With DFT-HSE06, we obtain for an arsenic atom occupying a silicon lattice site adjacent to a boron atom occupying a germanium lattice site in zinc blende Si0.5Ge0.5 (an ordered alloy) (remark: shallow levels aren't counted) an equilibrium charge state over the whole gap of 0 e.

With DFT-HSE06, we obtain for a titanium atom occupying an indium lattice site adjacent to the hydrogen interstitial in bixbyite diindium trioxide (Ia-3, No. 206) (remark: shallow levels aren't counted) an equilibrium charge state over the whole gap of 2 e.